DFT results

Task: estimate the PET-OMat-S (machine-learned potential) result for Zr3In (Pmmm, No. 47).
Answer: cell volume V (4 atoms) 90.86 Å³

Q: What does rev-vdW-DF2 give for O (I4/mmm)?
A: The cell volume V (4 atoms) is 42.68 Å³.

Task: estimate the r2SCAN meta-GGA result for Sn2SiGe5 (Cm, No. 8).
Answer: cell volume V 403.3 Å³ and number of formula units Z 2

Q: What does MACE-MPA-0+D3(BJ) (machine-learned potential) give for Cs2MgCl4 (I4/mmm, No. 139)?
A: The cell volume V is 439.9 Å³ and the number of atoms in the cell is 14.

Q: What does r2SCAN meta-GGA give for Ba2CaP2 (Ibam, No. 72)?
A: The cell volume V (20 atoms) is 673.0 Å³.

Task: estimate the GGA-PBEsol result for Ba4CuAuBi2 (P4/mmm, No. 123).
Answer: cell volume V 277.5 Å³, number of atoms in the cell 8 and volume per atom 34.69 Å³

Task: estimate the DFT-LDA result for ScInN2 (P4/mmm, No. 123).
Answer: cell volume V 46.77 Å³, number of formula units Z 1 and volume per atom 11.69 Å³

Q: What does SCAN give for La2PtO4 (I4/mmm, No. 139)?
A: The cell volume V is 208.1 Å³ and the number of formula units Z is 2.

Q: What does rMS-RPBEl give for TaV2Mo5 (I4/mmm)?
A: The cell volume V is 244.0 Å³, the number of formula units Z is 2 and the volume per atom is 15.25 Å³.

Q: What does HSE06 hybrid DFT give for ordered In0.5Al0.5O (Pna21, No. 33)?
A: The cell volume V is 259.0 Å³ and the number of atoms in the cell is 16.

Task: estimate the r2SCAN meta-GGA result for In2MoO3 (P1, No. 1).
Answer: cell volume V (Z = 9) 813.2 Å³

Task: estimate the r²SCAN+U result for Hg2CrPaO6 (R-3, No. 148).
Answer: cell volume V (hexagonal axes, 30 atoms) 391.2 Å³